Simulation summary

r2SCAN+rVV10 predicts that a random alloy of Cd₀.₈₇₅Pb₀.₁₂₅S (space group P6₃mc, #186) (remark: The cell didn't keep the structure that is given, since its atoms moved up to 1.0 Å from their sites, so its values are those of a distorted form) has a heat of mixing of 24.7 meV/atom, an alloy interaction parameter of 0.453 eV per shared site, a density ρ of 5.05 g/cc and a unit-cell volume increase over the Vegard value of -0.9 %.